| Compound | Space group | System | Theory | Remark | Result |
|---|---|---|---|---|---|
| SrRuSbO6 | P312 | - | DFT (r2SCAN) | - | hydrostatic pressure coefficient of the energy gap -1.6 meV/GPa; calculated volume deformation potential of the band gap a_V 0.15 eV; calculated logarithmic volume derivative of the minimum direct bandgap -0.07 eV; logarithmic volume derivative of the magnetic moment 0.05; hydrostatic bulk modulus 92.9 GPa |
| orthorhombic Tm3Ir3Ga8 | Immm | - | DFT (r2SCAN) | - | interband contribution to ε_2 at 0.5 eV 59; interband contribution to ε_2 at 0.75 eV 32; interband contribution to ε_2 at 1 eV 34; interband contribution to ε_2 at 1.25 eV 26; interband contribution to ε_2 at 1.5 eV 19; interband contribution to ε_2 at 2 eV 19 |
| tetragonal Hf2VIn | P4/mmm | ε_biax = +0.5% in the (001) plane | DFT (PBEsol) | - | average DOS within approximately ±0.2 eV of the Fermi level 1.080 states/eV per atom; mean Fermi velocity ⟨v_F⟩ 2.750 10⁵ m/s; E(ε) − E(0) 0.294 meV/atom; ⟨σ_∥⟩ (tension positive) 0.555 GPa |
| orthorhombic La3O2N | Pnma | - | DFT (r2SCAN) | - | formation energy -2.60 eV/atom |
| triclinic SbSeS5 | P1 | positive charge carriers (holes) | HSE06 + spin-orbit coupling | - | S at carrier concentration 1e+18 cm⁻³ and T = 600 K 730 μV K⁻¹; S at carrier concentration 1e+19 cm⁻³ and T = 600 K 531 μV K⁻¹; S at carrier concentration 1e+20 cm⁻³ and T = 600 K 332 μV K⁻¹; S at carrier concentration 1e+21 cm⁻³ and T = 600 K 131 μV K⁻¹ |
| Cs2PbBr3Cl | Immm | - | r2SCAN+rVV10 | - | chlorine electric field gradient (V_zz) 7.90 ×10²¹ V/m²; chlorine electric field gradient (EFG) asymmetry parameter 0.22; magnitude of e²qQ/h at the Cl site 15.6 MHz; highest nuclear quadrupole resonance frequency of chlorine 7.86 MHz |
| tetragonal CaZn3O4 | P-4m2 | - | MACE-MPA-0+D3(BJ) (machine-learned potential) | - | elastic stiffness coefficient c44 20.77 GPa; isotropic Poisson ratio (VRH) 0.406; polycrystalline P-wave velocity 5.399 km s⁻¹; isotropic aggregate V_S 2.144 km s⁻¹; Debye temperature Θ_D from the average sound velocity 304.8 K |
| monoclinic PdSeO3 | P2_1/m | F_{O}, Wyck. 4f, x/a = 0.3, y/b = 0.54, z/c = 0.29 | r2SCAN+rVV10 with HSE06 band edges | - | trap level E_t − E_v (1+/0) 1.19 eV; donor ionization energy (1+/0) 1.65 eV; acceptor ionization energy (0/1-) 1.34 eV; trap depth E_c − E_t (0/1-) 1.50 eV |
| KCl(100)/Ca4As2O(001) heterointerface | - | - | r2SCAN+rVV10 with HSE06 band edges | - | band offset VBM(KCl) − VBM(Ca4As2O) -4.38 eV; band offset CBM(KCl) − CBM(Ca4As2O) 0.353 eV |
| chalcopyrite CuAlS2 | I-42d | - | Hartree-Fock | - | frequency of the highest optical mode at Γ in the computed cell 442.8 cm⁻¹ |
| tetragonal ZnNi(CN)4 | P4_2/mcm | - | DFT (r2SCAN) | - | energy above the hull (EAH) 239 meV/atom; cohesive energy per atom 5.41 eV/atom; crystallographic density D_x 2.13 g/cm3 |
| monoclinic La2(CN2)3 | C2/m | NSP calculation | r2SCAN+rVV10 | - | mean atomic volume 14.8 Å³ per atom |
| rhombohedral Cs4B6Bi5Sb6 | R3 | - | hybrid DFT (HSE06) | - | formation energy -0.18 eV/atom |
| monolayer HfS2 on Re(0001) | - | - | r2SCAN+rVV10 with HSE06 band edges | this method failed a lab check: a barrier's change between two contacts, against spectra | n-type Schottky barrier 0.286 eV; p-type Schottky barrier 1.767 eV |
| tetragonal Cd2GeSiAs4 | I-4 | - | r2SCAN+rVV10 | - | B/G 2.07; longitudinal elastic wave velocity (v_l) 4.55 km s⁻¹; shear-wave speed c_s 2.47 km s⁻¹; mean sound velocity v_m 2.75 km s⁻¹; Debye temperature θ_D 283 K; κ_L,min 0.63 W m-1 K-1 |
| tetragonal ordered Hf0.5Zr1.5Zn | P4mm | - | DFT (r2SCAN) | - | lowest optical phonon frequency at Γ (imaginary shown as negative) 78.11 cm⁻¹ |